DFT results

Within r2SCAN meta-GGA, the 119Sn Mössbauer spectrum of Ag6AuSn (Pmm2) is found to have an isomer shift against CaSnO3 or SnO2 (Sn) of 2.05 mm/s and a quadrupole splitting (Sn) of -0.04 mm/s. Sn-119 Mossbauer data on Ba4SnBi (I41/amd) was studied in r2SCAN meta-GGA, where its isomer shift against CaSnO3 or SnO2 (Sn) equals 1.88 mm/s and its quadrupole splitting (Sn) equals -0.02 mm/s. Sn-119 Mossbauer data on Y10Sn3Te3 (P-62m) was studied in r2SCAN meta-GGA, where its isomer shift against CaSnO3 or SnO2 (Sn) equals 1.75 mm/s, its quadrupole splitting (Sn) equals -0.66 mm/s, its field gradient Vzz (Sn) equals 7.88 ×10²¹ V/m² and its field gradient's asymmetry (Sn) equals 0.32. Within r2SCAN meta-GGA, Sn-119 Mossbauer data on Hf3Sn2S8 (C2/m) is found to have an isomer shift against CaSnO3 or SnO2 (Sn) of 3.76 mm/s, a quadrupole splitting (Sn) of 0.53 mm/s, a field gradient Vzz (Sn) of -6.13 ×10²¹ V/m² and a field gradient's asymmetry (Sn) of 0.52. Sn-119 Mossbauer data on ScMgGaSn (Pmmm) was studied in r2SCAN meta-GGA, where its isomer shift against CaSnO3 or SnO2 (Sn) equals 1.95 mm/s, its quadrupole splitting (Sn) equals -1.32 mm/s, its field gradient Vzz (Sn) equals 13.9 ×10²¹ V/m² and its field gradient's asymmetry (Sn) equals 0.95. Within r2SCAN meta-GGA, Sn-119 Mossbauer data on Ag2SnF7 (C2/c) is found to have an isomer shift against CaSnO3 or SnO2 (Sn) of -0.26 mm/s, a quadrupole splitting (Sn) of 0.64 mm/s, a field gradient Vzz (Sn) of -7.48 ×10²¹ V/m² and a field gradient's asymmetry (Sn) of 0.40. Sn-119 Mossbauer data on Hf6AuSn2 (P-62m) was studied in r2SCAN meta-GGA, where its isomer shift against CaSnO3 or SnO2 (Sn) equals 1.62 mm/s, its quadrupole splitting (Sn) equals -0.79 mm/s, its field gradient Vzz (Sn) equals 9.51 ×10²¹ V/m² and its field gradient's asymmetry (Sn) equals 0.00. Within r2SCAN meta-GGA, the 119Sn Mössbauer spectrum of Y5Ru4Sn (P4/mmm) is found to have an isomer shift against CaSnO3 or SnO2 (Sn) of 2.06 mm/s, a quadrupole splitting (Sn) of 0.99 mm/s, a field gradient Vzz (Sn) of -12.0 ×10²¹ V/m² and a field gradient's asymmetry (Sn) of 0.00. The 119Sn Mössbauer spectrum of Hf6SnC (R-3) was studied in r2SCAN meta-GGA, where its isomer shift against CaSnO3 or SnO2 (Sn) equals 1.48 mm/s, its quadrupole splitting (Sn) equals -0.45 mm/s, its field gradient Vzz (Sn) equals 5.48 ×10²¹ V/m² and its field gradient's asymmetry (Sn) equals 0.00.